BEEF-vdW predicts that a Bi-on-S substitution (site 5 of 7) in Ta2W2S7Te [#156] (1-in-21 replacement) has a density of states within about 0.4 eV of the Fermi level of 0.329 states/eV per atom.